Calculations on a N atom occupying a Se lattice site (NSe) in ordered Mg0.4Cd0.6Se in #119 (4f position, fractional coordinates 0, 0.5, 0.65, optimal growth conditions for forming this defect) with r2SCAN+rVV10 with HSE06 band edges (remark: further charges may be stable) yield a formation energy with Fermi level at valence band top (charge +3) of 3.41 eV, a formation energy with Fermi level at valence band top (charge +2) of 3.21 eV, a formation energy with Fermi level at valence band top (charge +1) of 3.21 eV, a formation energy with Fermi level at valence band top (charge 0) of 3.17 eV and a formation energy with Fermi level at valence band top (charge -1) of 3.61 eV.
Calculations on NbTeI3 in #13 with HSE06+D3(BJ) yield a calculated band gap of 1.24 eV.